Computed values

| crystal | symmetry | theory | mean static relative permittivity ε_s | mean polar optical phonon energy [meV] | average phonon energy [meV] |
|---|---|---|---|---|---|
| orthorhombic indium vanadate | - | r2SCAN meta-GGA | 8.8 | 63 | 49 |
| chalcopyrite MgSnAs2 | - | r2SCAN meta-GGA | 12.0 | 32 | 22 |
| FeAl3 | P42/mnm | r2SCAN meta-GGA | 40.2 | 39 | 35 |